Calculated properties

* a-Si0.88Al0.12O1.94: r2SCAN+rVV10 (remark: a learned potential made the glass) mass density (ρ) 2.305 g/cm^3, Young's modulus 73.013 GPa, average cation coordination number 4.005, mean nearest-neighbour bond distance 1.634 angstrom, E_form -2.983 eV per atom
* TlSbO2 (space group C2/c): r2SCAN+rVV10 heat of formation -1.21 eV per atom
* a-Y0.54Si0.27Ti0.12Hf0.07O1.73: r2SCAN+rVV10 (remark: a learned potential made the glass) harmonic vibrational heat capacity per unit mass at 100 K 0.197 kJ/(kg K), harmonic vibrational heat capacity per unit mass at 150 K 0.301 kJ/(kg K), harmonic vibrational heat capacity per unit mass at 200 K 0.381 kJ/(kg K), harmonic vibrational heat capacity per unit mass at 250 K 0.441 kJ/(kg K), harmonic vibrational heat capacity per unit mass at 300 K 0.487 kJ/(kg K), harmonic vibrational heat capacity per unit mass at 400 K 0.548 kJ/(kg K)
* amorphous LaAlO3, holes trapped by the film itself, mean over sites: hybrid DFT (HSE06) (remark: this method missed its lab check; a learned potential made the glass) vertical CTL (+1 → 0) vs. VBM 2.68 eV, +1 → 0 charge transition level below the conduction band bottom, atoms fixed in the relaxed structure of charge state +1 2.59 eV
* Zn2Cd4SeTe5 (space group P3m1), +3% biaxial strain in the (0001) plane: hybrid DFT (HSE06) lowest zone-center optical phonon frequency (negative if imaginary) 21.98 cm-1
* Cu(SO4)2 (space group C2/m): r2SCAN+rVV10 me* (DOS) 22 m₀, NC (300 K) 2.6e+21 cm⁻³, energy offset of the next same-spin conduction band 0.21 eV, mh 8.7 m₀, density-of-states mass md* for holes 11 m₀, valence band effective density of states Nv at 300 K 8.8e+20 cm⁻³
* Nb5Ta7 (space group Immm, no. 71): DFT (r2SCAN) interband contribution to ε2 at 3 eV 18, interband contribution to ε2 at 5 eV 21
* C17H11Cl2CuHgN5 (space group P-1): r2SCAN+rVV10 average Bader volume of Cu 10.7 Å3, average Bader volume of Hg 23.5 Å3, average Bader volume of C 10.6 Å3, average Bader volume of N 16.6 Å3, average Bader volume of H 6.2 Å3, average Bader volume of Cl 32.7 Å3
* W5SbO20N (space group C2, no. 5): r2SCAN+U heat of formation -1.83 eV per atom
* NiV2O10P2 (space group P2_1/c, no. 14), temperature: 600 K: r2SCAN+U Λ_median of heat-carrying phonons 13 nm, median vg (heat carriers) 3.5 km/s, τ_median of heat-conducting phonons 3.1 ps
* Ni12Y2P7 (space group P-6, no. 174): DFT (r2SCAN) interband contribution to ε2 at 3 eV 11, interband contribution to ε2 at 5 eV 6.8
* MoWSe4 (space group Cmm2, no. 35), Nb-on-Mo substitution, at the defect's most favorable μ limit: r2SCAN+rVV10 with HSE06 band edges formation energy for EF in the middle of the band gap -0.35 eV
* Zn2SSe (space group I4_1/amd, no. 141), at 2 GPa: DFT (r2SCAN) lowest zone-center optical phonon frequency (negative if imaginary) -34.49 cm-1
* Ga2Ca2GeO7 (space group P2_1, no. 4): DFT (r2SCAN) mean net atomic charge of Ca from Bader analysis 1.66 e, mean net atomic charge of Ga from Bader analysis 1.90 e, mean net atomic charge of Ge from Bader analysis 2.40 e, mean net atomic charge of O from Bader analysis -1.36 e
* Mo3N2 (space group R-3m, no. 166): PBEsol+DMFT maximum PM-phase persistent d-shell moment 0.095 Bohr magnetons, maximum equal-time d-shell moment 1.732 Bohr magnetons, quasiparticle mass enhancement 1.123
* BaO3 (space group Aea2, no. 41): DFT (r2SCAN) volume 16.8 A^3/atom